Calculated properties

At the HSE level, orthorhombic CdHg2SSe2 in No. 44 shows a calculated band gap of 0.48 eV.
At the MS-B86bl level, tetragonal AgAu2Zn in No. 123 shows a calculated band gap of 0.00 eV.